Computed values

Ir4Sn7Pb intermetallic (P-43m); PET-MAD-S 1.6 (machine-learned potential); conventional cell volume (12 atoms): 263.0 Å³